DFT results

We ran r2SCAN meta-GGA on MgZnCdHgTe4 (I-4) and found that its unit-cell volume is 528.0 Å³ and its number of formula units Z is 2. When KHg2F6 (R32) is calculated with GGA-PBEsol, the unit-cell volume (hexagonal axes, Z = 3) is 492.8 Å³. We ran GGA-PBEsol on the magnesium scandium sulfide MgSc$_{3}$S (Cmcm) and found that its unit-cell volume (Z = 4) is 429.7 Å³. When intermetallic TaNi$_{3}$Cu$_{3}$Ga (Pmmm) is calculated with AM05, the unit-cell volume (Z = 1) is 96.12 Å³ and the volume per atom is 12.01 Å³. When intermetallic CuNiAuIn$_{2}$ (Cm) is calculated with PET-OMat-S (machine-learned potential), the unit-cell volume (10 atoms) is 180.3 Å³. We ran r2SCAN meta-GGA on Ca$_{2}$ZrTiGe$_{2}$O$_{10}$ (P-1) and found that its unit-cell volume is 202.2 Å³ and its number of formula units Z is 1. We ran HISS+SOC on SnSiC (Cm) and found that its unit-cell volume (12 atoms) is 195.7 Å³. We ran r2SCAN meta-GGA on the indium niobium oxide In$_{2}$NbO$_{3}$ (P2) and found that its unit-cell volume is 985.8 Å³ and its number of atoms in the cell is 60. When rutile TiO2 (P42/mnm) is calculated with vdW-DF2, the unit-cell volume is 66.95 Å³ and the number of formula units Z is 2. When intermetallic Mg$_{5}$Bi (P-62m) is calculated with GGA-PBEsol, the unit-cell volume is 142.7 Å³ and the number of formula units Z is 1. We ran PET-OMAD-S (machine-learned potential) on Ga3Al2P5 (R3m) and found that its unit-cell volume (hexagonal axes) is 607.6 Å³ and its number of formula units Z is 3. We ran HSE06 hybrid DFT on cubic K$_{2}$GeF$_{6}$ and found that its unit-cell volume (36 atoms) is 577.8 Å³ and its volume per atom is 16.05 Å³. When CsBrF (I4/mmm) is calculated with GGA-PBEsol, the unit-cell volume is 358.8 Å³ and the number of atoms in the cell is 12. We ran r2SCAN meta-GGA on the thallium nickel selenide TlNi$_{2}$Se$_{2}$ (I4/mmm) and found that its unit-cell volume is 202.2 Å³, its number of atoms in the cell is 10 and its volume per atom is 20.22 Å³. We ran PET-MAD-S 1.6 (machine-learned potential) on ScTaC2 (R-3m) and found that its unit-cell volume (hexagonal axes) is 141.3 Å³, its number of formula units Z is 3 and its volume per atom is 11.77 Å³. We ran PBE+D4 on intermetallic Li$_{3}$Au (Fm-3m) and found that its unit-cell volume is 241.8 Å³ and its number of formula units Z is 4.